Computed values

* Hg3GeO2F6 in P-3m1, no. 164: HSE06+D3 unit cell volume 197.3 Å³, number of atoms in the cell 12, volume per atom 16.44 Å³
* AgPbTeF in P4/nmm, no. 129: r2SCAN+rVV10 unit cell volume (Z = 2) 177.4 Å³, volume per atom 22.18 Å³
* HfSiS in P4/nmm, no. 129: PBE+D3(BJ) unit cell volume (Z = 2) 97.59 Å³
* Ta5N3 in P21, no. 4: r2SCAN unit cell volume (Z = 8) 821.1 Å³
* GaPI in P-3m1, no. 164: PBE+D3(BJ) unit cell volume (Z = 2) 144.8 Å³
* Li2Te in P4/nmm, no. 129: PBEsol+D3 unit cell volume (Z = 2) 120.4 Å³
* zinc-blende BeS: PBE+D4 unit cell volume 112.5 Å³, number of formula units Z 4
* InGa5N5Sb in P3m1: GFN1-xTB (tight binding) unit cell volume (12 atoms) 180.0 Å³
* sulvanite-type Cu3TaTe4: r2SCAN+rVV10 unit cell volume 205.5 Å³, number of formula units Z 1
* SnGeS2 in Pmn21, no. 31: rev-vdW-DF2 unit cell volume 182.0 Å³, number of formula units Z 2
* YInN2 in P-3m1, no. 164: PBEsol unit cell volume 161.2 Å³, number of atoms in the cell 12
* La2VTe5 in P1, no. 1: r2SCAN+rVV10 unit cell volume (Z = 9) 2152 Å³
* IrNi2ZnB in P4/mmm, no. 123: PBEsol unit cell volume 57.70 Å³, number of atoms in the cell 5
* Nb2Ni12P7 in P-6, no. 174: PBE unit cell volume (21 atoms) 244.9 Å³
* chalcopyrite MgSiAs2 in I-42d: r2SCAN unit cell volume 374.2 Å³, number of atoms in the cell 16, volume per atom 23.39 Å³
* NbTi2W3N6 in P3m1, no. 156: r2SCAN unit cell volume (Z = 1) 121.0 Å³